Calculated properties

We ran r2SCAN on CaMnPdAs₂ [I4̄m2] and found that its interband contribution to ε_2 at 0.5 eV is 16, its interband contribution to ε_2 at 0.75 eV is 17, its interband contribution to ε_2 at 1 eV is 26, its interband contribution to ε_2 at 1.25 eV is 22, its interband contribution to ε_2 at 1.5 eV is 18 and its interband contribution to ε_2 at 2 eV is 11.
We ran r2SCAN on YPtZn [Cmcm] and found that its interband contribution to ε_2 at 0.5 eV is 38, its interband contribution to ε_2 at 0.75 eV is 37, its interband contribution to ε_2 at 1 eV is 29, its interband contribution to ε_2 at 1.25 eV is 24, its interband contribution to ε_2 at 1.5 eV is 18 and its interband contribution to ε_2 at 2 eV is 13.
We ran r2SCAN on Sc₄NiRh₂Zn [R3̄m] and found that its interband contribution to ε_2 at 0.5 eV is 109, its interband contribution to ε_2 at 0.75 eV is 41, its interband contribution to ε_2 at 1 eV is 20, its interband contribution to ε_2 at 1.25 eV is 12, its interband contribution to ε_2 at 1.5 eV is 9.0 and its interband contribution to ε_2 at 2 eV is 7.3.
We ran r2SCAN on Tb₂Co₂I [P6₃/mmc] and found that its interband contribution to ε_2 at 3 eV is 10 and its interband contribution to ε_2 at 5 eV is 7.0.
We ran r2SCAN on La₁₂Ni₆Si [Im3̄] and found that its interband contribution to ε_2 at 3 eV is 13 and its interband contribution to ε_2 at 5 eV is 5.8.
When Mg₅Rh₆Al [Immm] is calculated with r2SCAN, the interband contribution to ε_2 at 3 eV is 9.4 and the interband contribution to ε_2 at 5 eV is 5.8.
We ran r2SCAN on NbFeNiRu [Pmmm] and found that its interband contribution to ε_2 at 0.5 eV is 36, its interband contribution to ε_2 at 0.75 eV is 31, its interband contribution to ε_2 at 1 eV is 35, its interband contribution to ε_2 at 1.25 eV is 39, its interband contribution to ε_2 at 1.5 eV is 39 and its interband contribution to ε_2 at 2 eV is 44.
We ran r2SCAN on Ti₂Fe₃Ir [P6₃/mmc] and found that its interband contribution to ε_2 at 0.5 eV is 92, its interband contribution to ε_2 at 0.75 eV is 64, its interband contribution to ε_2 at 1 eV is 38, its interband contribution to ε_2 at 1.25 eV is 37, its interband contribution to ε_2 at 1.5 eV is 36 and its interband contribution to ε_2 at 2 eV is 27.
We ran r2SCAN on ScRhGa2 [Cmcm] and found that its interband contribution to ε_2 at 0.5 eV is 49, its interband contribution to ε_2 at 0.75 eV is 39, its interband contribution to ε_2 at 1 eV is 27, its interband contribution to ε_2 at 1.25 eV is 18, its interband contribution to ε_2 at 1.5 eV is 19 and its interband contribution to ε_2 at 2 eV is 13.
When Ti₂Pd₂Zn₃ [C2/m] is calculated with r2SCAN, the interband contribution to ε_2 at 3 eV is 11 and the interband contribution to ε_2 at 5 eV is 12.
When CoIr2 [P-3m1] is calculated with r2SCAN, the interband contribution to ε_2 at 3 eV is 17 and the interband contribution to ε_2 at 5 eV is 6.5.
We ran r2SCAN on Ba₂Zn₂Sn [Cmmm] and found that its interband contribution to ε_2 at 0.5 eV is 41, its interband contribution to ε_2 at 0.75 eV is 35, its interband contribution to ε_2 at 1 eV is 24, its interband contribution to ε_2 at 1.25 eV is 25, its interband contribution to ε_2 at 1.5 eV is 16 and its interband contribution to ε_2 at 2 eV is 9.7.